Computed values

r2SCAN+rVV10 gives orthorhombic AuGdBaSe3(011) surface (Cmcm) (Au-terminated, with Se beneath) an energy of occupied surface states above the valence band maximum of 0.47 eV and a mean in-plane tensile surface stress of 0.7 N/m.
r2SCAN+rVV10 gives monoclinic C2H3N3S (P21/c) a density of states effective mass for electrons of 6.4 m_e, a Nc at 300 K of 4.1e+20 per cm³, a gap to the next-higher conduction band of 0.00 eV, a mh of 18 m_e, a hole density-of-states effective mass of 21 m_e and an effective density of states at the valence band edge at 300 K of 2.4e+21 per cm³.
r2SCAN+U predicts that monoclinic PtMnSbO6 (C2/c) has a Sb 5p PDOS per atom integrated over occupied states of 1.0, an occupied Sb 5p band center relative to the valence band maximum of -5.86 eV, an O 2p PDOS per atom integrated over occupied states of 5.0 and an occupied O 2p band center relative to the valence band maximum of -3.83 eV.
r2SCAN gives tetragonal Mn2WVTa4 (P4/mmm) (1 + 1 superlattice) a formation enthalpy of -0.1 eV atom⁻¹.
r2SCAN gives the XPS S 2p signal of patronite VS4 (C2/c) (reference: 2H-TaS2, in space group 194) a binding energy EB (E_VBM = 0) of 162.33 eV, a ΔBE of 1.52 eV, an initial-state core-level shift of 1.03 eV and a BE shift due to core-hole screening of 0.49 eV.
r2SCAN+rVV10 predicts that rhombohedral Y8GeSi3Te4 (R-3m) has an absorptive part of the interband relative permittivity at 0.5 eV of 9.9, an absorptive part of the interband relative permittivity at 0.75 eV of 11, an absorptive part of the interband relative permittivity at 1 eV of 13, an absorptive part of the interband relative permittivity at 1.25 eV of 14, an absorptive part of the interband relative permittivity at 1.5 eV of 14 and an absorptive part of the interband relative permittivity at 2 eV of 11.
r2SCAN gives ZrHfO4 (P-1) a calculated band gap of 4.3 eV.
r2SCAN predicts that tetragonal Ag5AsO4Se (P4/nmm) has a shear modulus of elasticity of 20.1 GPa, a tensile modulus of 54.6 GPa, a Poisson's ratio of 0.36, a density ρ of 7.00 g/cm³, an incompressibility K of 64.5 GPa and a universal anisotropy index A^U of 0.22.
r2SCAN+rVV10 with HSE06 band edges gives a cubic CsCl(100)/monoclinic Y2SiO5(10-1) junction a valence band offset ΔEv (positive if lower in Y2SiO5) of -0.53 eV and a conduction band offset ΔEc (positive if lower in Y2SiO5) of -0.50 eV.
r2SCAN predicts that the Fe-Al pair (Fe_i–Al_Si) in diamond cubic Si has an ε(+1/0) − Ev of -0.04 eV.
r2SCAN gives Ni2SnBi (Pmmn) a Ni 3d PDOS per atom integrated over occupied states of 8.9, a nickel 3d band centre (filled states only, Fermi level at zero) of -1.97 eV, a Sn 5s PDOS per atom integrated over occupied states of 1.5, a tin 5s band centre (filled states only, Fermi level at zero) of -7.62 eV, a Sn 5p PDOS per atom integrated over occupied states of 2.7 and a tin 5p band centre (filled states only, Fermi level at zero) of -3.40 eV.
r2SCAN+U gives Mn6O7F5 (P1) a CBM effective mass of 13.00 m_e.
HSE06 gives rhombohedral HgCaO2 (R-3m) (+4.5% uniaxial strain along [11-20]) a calculated band gap of 3.8 eV.
r2SCAN predicts that Sc3Zn2Al (Cmmm) has a C_abs/V of a small sphere in water (400–700 nm) of 16 μm²/μm³ and a C_abs/V of a small sphere in water (700–1350 nm) of 4.2 μm²/μm³.
r2SCAN with HSE06 band edges predicts that a Li substitutional on Sr in orthorhombic SnCaSr (Pnma) (in the growth that favours it most) has a formation energy (charge 0, Fermi level at VBM) of 1.06 eV and a formation energy (charge -1, Fermi level at VBM) of 1.07 eV.
r2SCAN gives orthorhombic KFr3Br4 (Cmmm) (-3% uniaxial strain along [010]) a CBM effective mass of 0.36 m_e.
r2SCAN with HSE06 band edges gives an O vacancy defect in α-Mo3Bi2O12 (site 4e at 0.3 0.03 0.91, in the growth that favours it most) (remark: further charges may be stable) a ΔHf (EF = E_VBM + Eg/2) of 0.42 eV.
r2SCAN gives monoclinic TiCaGe2O7 (C2) an electron effective mass along a direction 23° from the reciprocal axis c* of 3.8 m_e, an electron effective mass along a direction 8° from [10−1] of 5.8 m_e and an electron mass parallel to the b-axis of 12 m_e.
r2SCAN+rVV10 predicts that rhombohedral InBiTe2(10-11) surface (R-3m) (terminated by half a layer of In, with Te beneath) has a work function of 4.1 eV.
r2SCAN gives tetragonal Ir2PrSi2(112) surface (P4/nmm) a surface energy σ of 1.6 J m-2.
r2SCAN+rVV10 with HSE06 band edges predicts that monolayer MoSSe stacked on monolayer GaGeTe has a conduction band offset ΔEc (positive if lower in GaGeTe) of 0.120 eV.
r2SCAN predicts that 51R-SiC(01-12) surface (terminated by half a layer of Si2C2, with Si2C2 and Si3C3 beneath, from the bulk band edges) has a surface electron affinity of 3.4 eV. Experiment gives SiC (6H, P63mc) a surface electron affinity of 3.8 eV.
r2SCAN gives Y4RhCu3 (Pmm2) a shear modulus of elasticity of 24.0 GPa, a tensile modulus of 65.2 GPa, a Poisson's ratio of 0.36, a density ρ of 6.28 g/cm³, an incompressibility K of 76.9 GPa and a universal anisotropy index A^U of 0.40.
r2SCAN+rVV10 gives hexagonal MoTeS (P63mc) a density of states effective mass for electrons of 2.0 m_e, a Nc at 300 K of 7.3e+19 per cm³, a gap to the next-higher conduction band of 0.39 eV, a mh of 0.98 m_e, a hole density-of-states effective mass of 1.0 m_e and an effective density of states at the valence band edge at 300 K of 2.6e+19 per cm³.